First-principles data

r²SCAN predicts that Sr₁₁Ru₄O₂₄ (I4₁/a, tetragonal) has a conventional cell volume (Z = 4) of 2170 Å³.
PET-OMAD-S (machine-learned potential) gives YRuGa (P-6m2, hexagonal) a unit cell volume of 56.89 Å³, a number of atoms in the cell of 3 and a volume per atom of 18.96 Å³.